First-principles data

* wolframite-type GaTaO4 (P2/c), Rh substituting for Ta, 1 in 4: MACE-MPA-0 (machine-learned potential) substitutional energy 8.8 eV
* orthorhombic Au3PdLa2Ge4 (C222), substitutional Cd on the Au site (4-fold site), 1-in-9 replacement: PET-OMAD-S (machine-learned potential) substitutional energy 0.5 eV
* ZrPt3Al2 (P63/mmc), Ni substituting for Al, 1 in 12: r2SCAN+rVV10 (remark: doubtful) substitutional energy 1.6 eV
* triclinic Zn5MgSeTe5 (P1), substitutional Hg on the Zn site (site 1 of 5), 1-in-10 replacement: DFT (r2SCAN) substitutional energy 0.9 eV
* trigonal Y2Ge (P31m), substitutional Al on the Ge site (site 2 of 2), 1-in-9 replacement: MS-PBEl (remark: doubtful: it includes the strain energy of another functional's geometry) substitutional energy 1.2 eV
* orthorhombic AuNa2Sb (Cmcm), substitutional P on the Sb site, 1-in-8 replacement: DFT (r2SCAN) substitutional energy 0.1 eV
* MAX-phase GaMo2C, substitutional Cl on the C site, 1-in-8 replacement: BEEF-vdW (remark: doubtful: it includes the strain energy of another functional's geometry) substitutional energy 3.2 eV
* Sn2GeSi (Pm), Al substituting for Sn (site 4 of 6), 1 in 12: vdW-DF3-opt1 (remark: doubtful: it includes the strain energy of another functional's geometry) substitutional energy 0.0 eV
* tetragonal HfGeS (P4/nmm), substitutional Ga on the Ge site, 1-in-8 replacement: SevenNet-l3i5 (machine-learned potential) substitutional energy 0.0 eV
* L12 Ni3Ge (Pm-3m), substitutional Si on the Ge site, 1-in-8 replacement: DFT-PBEsol substitutional energy -0.7 eV
* rhombohedral TaCr3Cu2S8 (R-3m), substitutional Cd on the Cr site, 1-in-6 replacement: DFT-PBEsol (remark: not the ground state) substitutional energy 1.5 eV
* Cu10Sn3 (P63/m), Ni substituting for Cu (site 1 of 4), 1 in 20: DFT-PBEsol (remark: doubtful) substitutional energy -0.1 eV